| formula | symmetry | system | theory | work function [eV] |
|---|---|---|---|---|
| Th2Au3Al4Si2(100) slab | Cmmm | - | r2SCAN | 4.17 |
| Sr3NTe(210) slab | Pm-3m | - | PBEsol | 2.59 |
| TiGe(210) slab | Pnma | - | r2SCAN+rVV10 | 4.41 |
| VCoP(210) slab | Pnma | - | r2SCAN | 4.51 |
| La2YHfAs4(10-1) slab | P2/m | terminated by LaHfAs2 over As | r2SCAN+rVV10 | 3.47 |
| La3Pd3Ge | - | (010) film, about 9 Å thick, orientation given in the ordered crystal's axes, with yttrium in place of the outermost lanthanum | PBEsol | 3.51 |
| Mg4PdAu2(0001) slab | R-3m | 7.3 Å thick | SOGGA | 3.42 |
| BaAu2Ga2 | Pnma | (001) surface | r2SCAN | 2.71 |
| Y2Ir3Al(10-11) slab | R-3m | terminated by a half layer of Y over Ir | r2SCAN | 3.69 |
| SrAgZn(101) slab | Imm2 | terminated by a half layer of Ag over 2 Zn | r2SCAN | 3.81 |
| Sc6AgTe2(10-10) slab | P-62m | 13.5 Å thick | r2SCAN | 3.53 |
| ScTi2N2 | C2/m | (10-1) surface | r2SCAN | 3.29 |
| TaOsB | Pnma | (112) surface | r2SCAN | 4.76 |
| FeIr4(120) slab | I4/m | - | r2SCAN | 4.76 |
| Mn2CoSn(112) slab | Imm2 | terminated by Mn2CoSn over Mn2CoSn | r2SCAN | 4.41 |
| La6Co13Sn | I4/mcm | (103) surface, ending in Co over Co, Co, Co, Co, La, Co, 2 Co, La, LaCo, Sn, LaCo, La, 2 Co, Co, La, Co, Co, Co, Co, Co, La and Co | r2SCAN | 3.35 |
| HfPtAl | P-62m | (10-10) surface, 18.4 Å film | r2SCAN+SOC | 4.07 |
| Ba3As(11-20) slab | R-3m | 4.6 Å thick | PBEsol | 2.21 |
| TiCoNiIr(001) slab | Pmmm | terminated by CoNi over TiIr | r2SCAN | 4.22 |
| La2RhSn4(110) slab | Amm2 | 8.1 Å thick | HSE06 | 3.54 |
| Pt2CuB(102) slab | Pnma | - | r2SCAN | 5.16 |
| Hf3C2O(10-2) slab | C2/m | - | PBEsol | 2.75 |
| LuAg4(101) slab | I4/m | 10.5 Å thick | r2SCAN | 4.23 |
| Au2InGa2(10-11) slab | P63/mmc | terminated by Ga over Ga | r2SCAN | 4.20 |
| V2B(332) slab | I4/m | - | r2SCAN | 4.45 |
| Sc8Se(0001) slab | P-62m | terminated by Sc3Se over 5 Sc | r2SCAN | 2.91 |
| ThRhCd2 | Cmcm | (041) surface | r2SCAN | 3.85 |
| Ba2MgIn6(10-11) slab | P-3m1 | terminated by Mg over 2 In | r2SCAN | 3.78 |
| TaIrSi(100) slab | Pnma | terminated by a half layer of Ta over Ta | r2SCAN | 4.05 |
| CoPd7(101) slab | I4/mmm | terminated by Pd over Pd, Pd, Pd, Pd, Pd and Co | r2SCAN | 4.85 |
| V2Pd3(101) slab | I4/mmm | terminated by a half layer of Pd over Pd and V | r2SCAN | 4.24 |
| Fe3Ga4(110) slab | C2/m | - | r2SCAN | 4.48 |